First-principles data

Crystal; Space group; Functional; Remark; ΔE_mix vs. C2/m Cu2ZrTe3 and C2/m Cu2ZrS3 [meV per atom]
Cu4Zr2TeS5; Cm; PET-OMAD-S (machine-learned potential); doubtful: the cell and its end members may not have kept one structure; 10.13